Calculated properties

EuV$_{2}$O$_{6}$ [C2/m]
functional: r2SCAN meta-GGA
formation energy from the elements: -2.84 eV/atom

AgCu$_{2}$SbS$_{4}$ [Pmn2$_{1}$]
functional: r2SCAN meta-GGA
formation energy from the elements: -0.26 eV/atom

YZn$_{4}$Ga$_{3}$ [P4/mmm]
functional: r2SCAN meta-GGA
formation energy from the elements: -0.31 eV/atom

LiP3 [P1]
functional: r2SCAN meta-GGA
formation energy from the elements: -0.32 eV/atom

Ta$_{4}$W$_{2}$TiAl [P4/mmm], 2:2 superlattice
functional: MS-B86bl
formation energy from the elements: -0.05 eV/atom

YLF (LiYF$_{4}$)
functional: SCAN
formation energy from the elements: -4.08 eV/atom

NH$_{4}$FePO$_{4}$·H$_{2}$O [Pc]
functional: r2SCAN+U+rVV10
formation energy from the elements: -1.38 eV/atom

Rh$_{3}$Sn [P6$_{3}$/mmc]
functional: AM05
formation energy from the elements: -0.28 eV/atom

Fe5Rh2Pd2 [C2/m]
functional: r2SCAN meta-GGA
formation energy from the elements: -0.05 eV/atom

clinopyroxene CaMnGe$_{2}$O$_{6}$
functional: r2SCAN meta-GGA
formation energy from the elements: -2.23 eV/atom

RbSrUO4 [I4mm]
functional: r2SCAN+U
formation energy from the elements: -3.09 eV/atom

Sr$_{3}$Sn$_{13}$ [Amm2]
functional: r2SCAN meta-GGA
formation energy from the elements: -0.22 eV/atom